Task: estimate the r2SCAN+rVV10 result for NaLi7Mg4Cd4Bi8 [I-4m2].
Answer: net moment per formula unit 0.00 μB

Q: What does GGA-PBEsol give for GdLaB12 [No. 225] (remark: another spin order may be lower)?
A: The net moment per formula unit is 6.73 μB.

Q: What does r2SCAN+rVV10 give for LaRu2Ge2 [I4/mmm]?
A: The net moment per formula unit is 0.00 μB.

Task: estimate the TPSS result for double perovskite strontium copper tungstate (remark: other calculations of this phase find no net moment).
Answer: net moment per formula unit 1.01 μB

Task: estimate the r²SCAN result for Mn2ZrS6 [No. 164].
Answer: net moment per formula unit 6.00 μB

Task: estimate the r2SCAN+rVV10 result for AlLa4Cl3 [No. 221].
Answer: net moment per formula unit 0.00 μB

Q: What does r2SCANh give for BeCaS2 [No. 122]?
A: The net moment per formula unit is 0.00 μB.

Q: What does LDA give for Mn2LiIO6 [No. 146] (remark: another spin order may be lower)?
A: The net moment per formula unit is 2.0 μB.

Q: What does r²SCAN give for ZnCoMn2 [No. 123]?
A: The net moment per formula unit is 8.7 μB.

Q: What does r²SCAN give for Sc2Pt [Pnma]?
A: The net moment per formula unit is 0.00 μB.

Q: What does HSE give for FeBe5 [No. 216] (remark: other calculations of this phase find no net moment)?
A: The net moment per formula unit is 2.32 μB.

Task: estimate the r2SCAN+rVV10 result for indium(III) antimonide (InSb).
Answer: net moment per formula unit 0.00 μB

Task: estimate the r²SCAN result for barite-type barium selenate.
Answer: net moment per formula unit 0.00 μB

Task: estimate the r²SCAN result for In8AuCa2 [No. 123].
Answer: net moment per formula unit 0.00 μB

Task: estimate the r²SCAN result for Sc3CO2 [No. 194].
Answer: net moment per formula unit 0.00 μB

Task: estimate the r2SCAN+rVV10 result for niobium oxydichloride (NbOCl2) [No. 5].
Answer: net moment per formula unit 0.00 μB

Task: estimate the r2SCANh result for MoRaF6 [No. 166] (remark: another spin order may be lower).
Answer: net moment per formula unit 2.0 μB

Task: estimate the r²SCAN result for Li2SiF6 [P42/m].
Answer: net moment per formula unit 0.00 μB

Task: estimate the GGA-PBE result for K4NiAu6Pb2 [R-3m].
Answer: net moment per formula unit 0.00 μB

Q: What does BEEF-vdW give for AuAgRh2P4O16 [No. 12]?
A: The net moment per formula unit is 0.00 μB.

Task: estimate the r2SCAN+rVV10 result for SrRa2Cl6 [No. 189].
Answer: net moment per formula unit 0.00 μB

Task: estimate the HSE result for InNi3 [No. 221].
Answer: net moment per formula unit 1.4 μB

Q: What does r²SCAN give for Ga4Ti7O16 [P63/mmc] (remark: the magnetic order is undecided)?
A: The net moment per formula unit is 0.00 μB.

Q: What does HSE06+D3 give for BaSbI [No. 11]?
A: The net moment per formula unit is 0.00 μB.